- intermetallic ScMgIn in Cmmm, orthorhombic: r2SCAN unit cell volume (12 atoms) 267.1 Å³
- fcc calcium: vdW-DF conventional cell volume 165.8 Å³, number of atoms in the cell 4
- Ga8Sb7P in P3m1, trigonal: PBEsol unit cell volume 437.2 Å³, number of formula units Z 1, volume per atom 27.33 Å³
- chalcopyrite BeGeP2: PBEsol cell volume V 276.1 Å³, number of formula units Z 4, volume per atom 17.26 Å³